Computed values

With r2SCAN shifted to the HSE06 gap, we obtain for monoclinic Na2Pb3HfS6 (No. 12) a computed absorption onset relative to the band gap of 0.51 eV, a direct-transition absorption onset at α = 10 × 10⁴ cm⁻¹ of 3.07 eV, a direct contribution to the absorption coefficient at 589 nm of 0.00 per μm and an ideal solar cell efficiency η (thickness L = 0.5 μm, direct absorption) of 9.9 %.

With r2SCAN+rVV10, we obtain for (N2H6)(AsF3)F2 (Ama2) a volume per atom of 9 Å³ per atom.

Calculations on tetragonal La3Fe2Si2N3 (No. 139) with r2SCAN (remark: metallic, and in good metals electrons carry most of the heat) yield a bulk-to-shear modulus ratio of 1.96, a longitudinal wave speed cL of 5.94 km/s, a transverse acoustic velocity of 3.27 km/s, an average acoustic velocity of 3.65 km/s, a Debye temperature θD of 429 K and a κ_min of 1.1 W/mK.

Calculations on hexagonal Zr3CuAu2Al3 (No. 189) with r2SCAN yield a total DOS at the Fermi energy calculated with SOC of 0.37 per eV per atom.

With r2SCAN, we obtain for tetragonal ScVSi (No. 129) a Re εr at 633 nm wavelength of 4.1 and an optical dielectric constant (imaginary part, 633 nm) of 22.

With r2SCAN+rVV10, we obtain for triclinic C9H8O4 (No. 2) an electron band mass of 8.70 mₑ.

Calculations on Ca2Nb2O7 (C2/m) with r2SCAN yield a frequency of the strongest IR mode of 722 cm-1, a maximum IR mode intensity of 2592 km/mol, a ΣI_IR of 11397 km/mol and a highest polar longitudinal optical phonon frequency of 929 cm-1.

Calculations on monoclinic K(NH3)OH (No. 12) with r2SCAN+rVV10 yield a hull distance of 12 meV/atom, a cohesive energy of 3.39 eV/atom and a theoretical density of 1.67 g/cm3.

With r2SCAN, we obtain for the neutral V_Rh defect in tetragonal ScRhIrSi2 (No. 119) (Rh-rich chemical potentials) an E_f (unrelaxed) of 2.94 eV and a change in net magnetisation of 0.0 μB.

With r2SCAN with HSE06 band edges, we obtain for the V_O defect in h-yttrium indium oxide (Wyck. 6c, x/a = 0.31, y/b = 0, z/c = 0.1) (remark: further charges may be stable) a (2+/+) double donor level above the valence band of 2.78 eV, a (2+/+) double donor level below the conduction band of 0.78 eV, a (+/0) donor level above the valence band of 2.86 eV and a donor ionization energy (+/0) of 0.71 eV.

Calculations on orthorhombic Mg3AuZn2 (No. 65) with r2SCAN yield a stiffness coefficient c11 of 125 GPa, a stiffness coefficient c12 of 13.0 GPa, a stiffness coefficient c13 of 66.3 GPa, a stiffness coefficient c22 of 120 GPa, a stiffness coefficient c23 of 63.0 GPa and a stiffness coefficient c33 of 77.7 GPa.

Calculations on monoclinic MgCd2BeS4 (No. 6) with r2SCAN yield a theoretical density of 3.694 g/cm3, an average nearest-neighbor distance ⟨dNN⟩ of 2.309 Å, a unit cell dimension a of 6.476 Å, a unit cell dimension b of 3.910 Å, a cell parameter along the c axis of 6.859 Å and an angle β between the conventional lattice vectors a and c of 90.03 degrees.

With r2SCAN+U+rVV10, we obtain for orthorhombic NaTl2MnCl5 (No. 36) a net spin moment of 0.0 μB/atom.

Calculations on a (110)-oriented tetragonal Ga2SnTe surface (No. 122) (8.7 Å thin film) with r2SCAN yield a γ_surf of 0.5 J/m².

With r2SCAN, we obtain for the (Sn_Ga–Si_Ga) defect complex in zinc-blende gallium(III) arsenide an E_bind (Si_Ga⁺ + Sn_Ga⁺ → (Si_Ga–Sn_Ga)²⁺, positive if bound) of -0.26 eV.

With r2SCAN with HSE06 band edges, we obtain for the K_Ba defect in double perovskite barium indium niobate an acceptor ionization energy (0/−) of 0.61 eV and a (0/−) acceptor level below the conduction band of 4.51 eV.

Calculations on Zr4FeAl (P4/mcc) with r2SCAN + SOC yield a magnetic anisotropy constant K of -0.53 MJ/m³ and an E_MAE of -0.40 meV per magnetic atom.

With HSE06, we obtain for Si in place of Ga at the interface of Pt(001) on GaAs(001) (1.56×10¹⁴ per cm²) (remark: a lone dopant may differ; an idealized interface; the same calculation in r2SCAN failed its lab check on Si and Ge) an electron injection barrier at the contact of 0.78 eV and a Schottky barrier height for holes of 0.57 eV.

Calculations on monoclinic Mn5Fe2 (No. 15) with r2SCAN yield a nearest-neighbour spacing d(Fe–Fe) of 2.45 Å and a nearest-neighbour spacing d(Mn–Mn) of 2.51 Å.

With r2SCAN+U+rVV10, we obtain for monoclinic KCoMoCl6 (No. 5) a net spin moment of 0.0 μB/atom.

With r2SCAN, we obtain for LaCuZnP2 (P3m1) (at 600 K) a Λ_median of heat-carrying phonons of 14 nm, a median vg (heat carriers) of 2.5 km/s and a median τ of heat-carrying phonons of 5.2 ps.

Calculations on orthorhombic Y4AlSe3 (No. 65) with r2SCAN+rVV10 yield an absorption cross section per particle volume (C_abs/V) for a small sphere immersed in water, 400 to 700 nm of 26 μm²/μm³ and an absorption cross section per particle volume (C_abs/V) for a small sphere immersed in water, 700 to 1350 nm of 10 μm²/μm³.

Calculations on orthorhombic Ta19O20 (No. 65) with r2SCAN yield an equilibrium crystal shape (ECS) elongation of 1.05, a flatness of the minimum-surface-energy crystal shape of 2.6, an average surface energy of the equilibrium crystal shape of 1.20 J/m², an energy of formation for a particle 5 nanometres in size of -2.048 eV/atom and a sphericity of the equilibrium crystal shape of 0.74.

Calculations on the F_S defect in orthorhombic AgBiSCl2 (No. 63) with r2SCAN with HSE06 band edges yield a (+/0) donor level above the valence band of 1.55 eV, a donor ionization energy (+/0) of 0.41 eV, an acceptor ionization energy (0/−) of 1.65 eV and a (0/−) acceptor level below the conduction band of 0.31 eV.

With r2SCAN, we obtain for chalcopyrite GaAlP2 (T = 600 K) a cubic anharmonic force as a percentage of the harmonic force at classical thermal displacements of 22, a percentage share of four-phonon interactions in the scattering of heat-conducting phonons of 12 and a percent of lattice heat conduction due to interband phonon tunneling of 1.

Calculations on UP2O7 (P1) with r2SCAN+U shifted to the HSE06 gap yield a direct-transition absorption onset at α = 1 × 10⁴ cm⁻¹ of 5.64 eV, a computed absorption onset relative to the band gap of 2.19 eV, a direct-transition absorption onset at α = 10 × 10⁴ cm⁻¹ of 6.10 eV, a direct contribution to the absorption coefficient at 589 nm of 0.00 per μm and an ideal solar cell efficiency η (thickness L = 0.5 μm, direct absorption) of 0.5 %.

With r2SCAN, we obtain for orthorhombic Ho3Ir3Ga8 (No. 71) an intensity reflection coefficient at 450 nm of 48 %, an intensity reflection coefficient at 550 nm of 51 %, an intensity reflection coefficient at 633 nm of 49 % and an intensity reflection coefficient at 650 nm of 49 %.

Calculations on tetragonal SrCaRu2Al2B (No. 107) with r2SCAN yield a net spin moment of 0.0 μB/atom.

Calculations on AlB2-type HfB2 (P6/mmm) with HSE06 + SOC yield an intrinsic carrier concentration at 300 K of 1.4e+21 per cm³, an intrinsic carrier concentration at 600 K of 1.4e+21 per cm³ and an intrinsic carrier concentration at 900 K of 1.5e+21 per cm³.

Calculations on hexagonal RhGa2Al6 (No. 189) with r2SCAN yield an absorption cross section per particle volume (C_abs/V) for a small sphere immersed in water, 400 to 700 nm of 7.2 μm²/μm³ and an absorption cross section per particle volume (C_abs/V) for a small sphere immersed in water, 700 to 1350 nm of 3.1 μm²/μm³.

Calculations on La3BeVS7 (P63) (at 300 K) with r2SCAN yield a Λ_median of heat-carrying phonons of 33 nm, a median vg (heat carriers) of 2.3 km/s and a median τ of heat-carrying phonons of 14 ps.

With r2SCAN+rVV10 shifted to the HSE06 gap, we obtain for KLiBaBr4 (P21/m) a direct-transition absorption onset at α = 1 × 10⁴ cm⁻¹ of 5.70 eV, a computed absorption onset relative to the band gap of 0.37 eV, a direct-transition absorption onset at α = 10 × 10⁴ cm⁻¹ of 6.39 eV, a direct contribution to the absorption coefficient at 589 nm of 0.00 per μm and an ideal solar cell efficiency η (thickness L = 0.5 μm, direct absorption) of 0.0 %.